According to r2SCAN, ordered Ga<sub>0.5</sub>Al<sub>0.5</sub>As<sub>0.5</sub>P<sub>0.5</sub> [R3m] has a hole Frohlich coupling of 0.255, a hole polaron binding of 12 meV, a hole polaron mass of 0.47 m_e and a mean longitudinal polar phonon of 47 meV.
At the r2SCAN+rVV10 and r2SCAN level, Sr<sub>2</sub>ZnBiSb [Cmc2<sub>1</sub>] shows a hole Frohlich coupling of 0.485, a hole polaron binding of 8.7 meV, a hole polaron mass of 0.25 m_e and a mean longitudinal polar phonon of 18 meV.
According to r2SCAN+rVV10 and r2SCAN, Ba<sub>6</sub>TeSe<sub>5</sub> [C2/m] has a hole Frohlich coupling of 2.69, a hole polaron binding of 58 meV, a hole polaron mass of 1.2 m_e and a mean longitudinal polar phonon of 21 meV.
At the r2SCAN level, alpha-BP<sub>3</sub>N<sub>6</sub> shows a hole Frohlich coupling of 2.44 and a mean longitudinal polar phonon of 124 meV.
According to r2SCAN+rVV10 and r2SCAN, ZnTe [P6<sub>4</sub>22] has a hole Frohlich coupling of 0.648, a hole polaron binding of 14 meV, a hole polaron mass of 0.38 m_e and a mean longitudinal polar phonon of 22 meV.
According to r2SCAN, KLaTiO4 [P4/nmm] has a hole Frohlich coupling of 9.27 and a mean longitudinal polar phonon of 64 meV.
According to r2SCAN, ordered Hf<sub>0.25</sub>Zr<sub>0.75</sub>O<sub>2</sub> [P1] has a hole Frohlich coupling of 3.29, a hole polaron binding of 268 meV and a mean longitudinal polar phonon of 78 meV.
At the r2SCAN level, Li<sub>3</sub>AuS<sub>2</sub> [Ibam] shows a hole Frohlich coupling of 1.14, a hole polaron binding of 57 meV, a hole polaron mass of 0.57 m_e and a mean longitudinal polar phonon of 50 meV.
At the r2SCAN+rVV10 and r2SCAN level, ZnInAlTe<sub>2</sub>Se<sub>2</sub> [P1] shows a hole Frohlich coupling of 0.654, a hole polaron binding of 18 meV, a hole polaron mass of 0.40 m_e and a mean longitudinal polar phonon of 27 meV.
At the r2SCAN level, Na3SbO3 [I-43m] shows a hole Frohlich coupling of 6.98 and a mean longitudinal polar phonon of 53 meV.